Computed values

With r2SCAN+rVV10, we obtain for C16H12Mn3N2O16 (space group P-1) a N-site Vzz of -7.66 ×10²¹ V/m², a quadrupole asymmetry parameter for nitrogen of 0.23, a size of the N NMR quadrupolar coupling CQ of 3.79 MHz and a max. NQR freq. (N) of 3.05 MHz. Calculations on Al3ZnCu12 (space group P4/mmm) with r²SCAN yield a Zn-site Vzz of 0.48 ×10²¹ V/m², a quadrupole asymmetry parameter for zinc of 0.00, a size of the Zn NMR quadrupolar coupling CQ of 1.40 MHz and a max. NQR freq. (Zn) of 0.420 MHz. With r²SCAN, we obtain for AgRu5Sc6 (space group Immm) an Ag-site Vzz of 2.63 ×10²¹ V/m² and a quadrupole asymmetry parameter for silver of 0.31. With r²SCAN, we obtain for MoTaC (space group P3m1) a Ta-site Vzz of -6.08 ×10²¹ V/m², a quadrupole asymmetry parameter for tantalum of 0.00, a size of the Ta NMR quadrupolar coupling CQ of 466 MHz, a max. NQR freq. (Ta) of 99.8 MHz, a Mo-site Vzz of -6.88 ×10²¹ V/m² and a quadrupole asymmetry parameter for molybdenum of 0.00. Calculations on CeCaNa2Te4 (space group P2/m) with r2SCAN+rVV10 yield a Ca-site Vzz of 0.39 ×10²¹ V/m², a quadrupole asymmetry parameter for calcium of 0.01, a size of the Ca NMR quadrupolar coupling CQ of 0.387 MHz and a max. NQR freq. (Ca) of 0.083 MHz. With r²SCAN, we obtain for IrHfBiO6 (space group P-31c) a Bi-site Vzz of -8.91 ×10²¹ V/m², a quadrupole asymmetry parameter for bismuth of 0.00, a size of the Bi NMR quadrupolar coupling CQ of 91.0 MHz, a max. NQR freq. (Bi) of 15.2 MHz and a quadrupole asymmetry parameter for hafnium of 0.00. Calculations on In3Sb (space group Pmmm) with r2SCAN+rVV10 yield a Sb-site Vzz of 15.3 ×10²¹ V/m², a quadrupole asymmetry parameter for antimony of 0.19, a size of the Sb NMR quadrupolar coupling CQ of 201 MHz and a max. NQR freq. (Sb) of 59.8 MHz. Calculations on Sr6RhN (space group C2/m) with r2SCAN+rVV10 yield a Rh-site Vzz of 4.83 ×10²¹ V/m². Calculations on Al11IrLa (space group C2/m) with r²SCAN yield a La-site Vzz of -2.64 ×10²¹ V/m², a size of the La NMR quadrupolar coupling CQ of 13.2 MHz and a max. NQR freq. (La) of 2.80 MHz. With r²SCAN, we obtain for RhScMgO4 (space group Imma) a Mg-site Vzz of 1.04 ×10²¹ V/m², a quadrupole asymmetry parameter for magnesium of 0.98, a size of the Mg NMR quadrupolar coupling CQ of 5.00 MHz, a max. NQR freq. (Mg) of 1.33 MHz, a Sc-site Vzz of -1.65 ×10²¹ V/m² and a quadrupole asymmetry parameter for scandium of 0.99. With r²SCAN, we obtain for Pt5Pd2Sc5 (space group C2/m) a Pd-site Vzz of -4.34 ×10²¹ V/m², a quadrupole asymmetry parameter for palladium of 0.27, a size of the Pd NMR quadrupolar coupling CQ of 69.3 MHz and a max. NQR freq. (Pd) of 20.5 MHz. With r²SCAN, we obtain for La2Pt4GeSi3 (space group P-4m2) a La-site Vzz of 4.31 ×10²¹ V/m², a quadrupole asymmetry parameter for lanthanum of 0.20, a size of the La NMR quadrupolar coupling CQ of 21.5 MHz, a max. NQR freq. (La) of 4.59 MHz, a Ge-site Vzz of -8.13 ×10²¹ V/m² and a quadrupole asymmetry parameter for germanium of 0.00. With r2SCAN+rVV10, we obtain for Sn2AgKBr6 (space group P1) a K-site Vzz of 0.99 ×10²¹ V/m², a quadrupole asymmetry parameter for potassium of 0.51, a size of the K NMR quadrupolar coupling CQ of 1.45 MHz, a max. NQR freq. (K) of 0.756 MHz, an Ag-site Vzz of 5.78 ×10²¹ V/m² and a quadrupole asymmetry parameter for silver of 0.48. Calculations on Ni6Ce3Si2 (space group Im-3m) with r²SCAN yield a Ni-site Vzz of -2.85 ×10²¹ V/m², a quadrupole asymmetry parameter for nickel of 0.71, a size of the Ni NMR quadrupolar coupling CQ of 11.2 MHz, a max. NQR freq. (Ni) of 6.03 MHz, a Si-site Vzz of -1.14 ×10²¹ V/m² and a quadrupole asymmetry parameter for silicon of 0.00. With r2SCAN+rVV10, we obtain for Ba3AgUS6 (space group R-3c) a S-site Vzz of 2.25 ×10²¹ V/m², a quadrupole asymmetry parameter for sulfur of 0.77, a size of the S NMR quadrupolar coupling CQ of 3.78 MHz and a max. NQR freq. (S) of 2.07 MHz. Calculations on TiCs2F6 (space group Fm-3m) with r²SCAN yield a Cs-site Vzz of 0.00 ×10²¹ V/m², a Ti-site Vzz of 0.00 ×10²¹ V/m², a F-site Vzz of 3.65 ×10²¹ V/m² and a quadrupole asymmetry parameter for fluorine of 0.00. Calculations on CuNi2Mg (space group I4/mmm) with r²SCAN yield a Mg-site Vzz of -0.34 ×10²¹ V/m², a quadrupole asymmetry parameter for magnesium of 0.00, a size of the Mg NMR quadrupolar coupling CQ of 1.62 MHz, a max. NQR freq. (Mg) of 0.487 MHz, a Ni-site Vzz of 1.11 ×10²¹ V/m² and a quadrupole asymmetry parameter for nickel of 0.00. Calculations on Co2Er5Te2 (space group Cmcm) with r²SCAN yield a Te-site Vzz of -5.57 ×10²¹ V/m² and a quadrupole asymmetry parameter for tellurium of 0.99. With r2SCAN+rVV10, we obtain for Cs2NaYbCl6 (space group Fm-3m) a Cs-site Vzz of -0.119 ×10²¹ V/m², a quadrupole asymmetry parameter for cesium of 0.00, a size of the Cs NMR quadrupolar coupling CQ of 0.0099 MHz, a max. NQR freq. (Cs) of 0.0021 MHz, a Na-site Vzz of -0.007 ×10²¹ V/m² and a quadrupole asymmetry parameter for sodium of 0.00. Calculations on WMnSrBaO6 (space group F-43m) with r2SCAN+U yield a Ba-site Vzz of 0.00 ×10²¹ V/m², a Sr-site Vzz of 0.00 ×10²¹ V/m², a Mn-site Vzz of -0.01 ×10²¹ V/m², a quadrupole asymmetry parameter for manganese of 0.00, a size of the Mn NMR quadrupolar coupling CQ of 0.077 MHz and a max. NQR freq. (Mn) of 0.023 MHz. Calculations on Sn2LiAs3 (space group Cc) with r2SCAN+rVV10 yield a Li-site Vzz of -0.068 ×10²¹ V/m², a quadrupole asymmetry parameter for lithium of 0.93, a size of the Li NMR quadrupolar coupling CQ of 0.066 MHz and a max. NQR freq. (Li) of 0.037 MHz. Calculations on NiCo2MnN (space group P4/mmm) with r²SCAN yield a Mn-site Vzz of -4.74 ×10²¹ V/m², a quadrupole asymmetry parameter for manganese of 0.00, a size of the Mn NMR quadrupolar coupling CQ of 37.8 MHz, a max. NQR freq. (Mn) of 11.4 MHz, a Co-site Vzz of 1.81 ×10²¹ V/m² and a quadrupole asymmetry parameter for cobalt of 0.45. With r²SCAN, we obtain for GdScGeH (space group I4/mmm) a Sc-site Vzz of 3.57 ×10²¹ V/m², a quadrupole asymmetry parameter for scandium of 0.35, a size of the Sc NMR quadrupolar coupling CQ of 19.0 MHz, a max. NQR freq. (Sc) of 4.01 MHz, a Ge-site Vzz of 2.78 ×10²¹ V/m² and a quadrupole asymmetry parameter for germanium of 0.00. Calculations on Ga16Ir7Zr6 (space group Fm-3m) with r²SCAN yield a Zr-site Vzz of 7.86 ×10²¹ V/m², a quadrupole asymmetry parameter for zirconium of 0.00, a size of the Zr NMR quadrupolar coupling CQ of 33.4 MHz and a max. NQR freq. (Zr) of 10.0 MHz.